Within r2SCAN+rVV10 with HSE06 band edges, the Te vacancy (VTe) in trigonal Ge3Te2Se (P-3m1) (at the chemical potential limit most favorable to the defect) (remark: further charges may be stable) is found to have a formation energy (charge +2, Fermi level at VBM) of 2.43 eV and a formation energy (charge 0, Fermi level at VBM) of 2.60 eV.
hexagonal CuAl (P6/mmm) (uniaxially strained by +2.4% along [1-100]) was studied in DFT (r2SCAN) (remark: doubtful: the k-mesh, or the interpolation on it, may be too coarse; without LO-TO splitting), where its ω_max(Γ) equals 357 1/cm.